Computed values

Crystal, Space group, System, Theory, WGP extinction ratio at 248 nm [dB], Wire-grid transmission for the passed polarisation at 248 nm [%]
Ba2LaPt, "P4/nmm, #129", "gap: HSE06, wavelength: 248, period: 100, width: 30, height: 150", "Meep, on r2SCAN", 12.3, 37